DFT results

formula; symmetry; functional; remark; net magnetisation per formula unit [μ_B]
Zr2V2S7Se; No. 8; HSE; another spin order may be lower; 2.00
Ti2TaRe2Au2; No. 139; r²SCAN; -; 0.00
LaNbO4; No. 141; r²SCAN; -; 0.00
YMoAlC; No. 57; r²SCAN; -; 0.00
CoFCl; P21/m; mTASK; another spin order may be lower; 3.0
La2Zn15Al2; No. 166; r²SCAN; -; 0.00
LuNiCd4; No. 63; r²SCAN; -; 0.00
spinel Tm2MgSe4; -; HSEsol; 4f moments left out; 0.00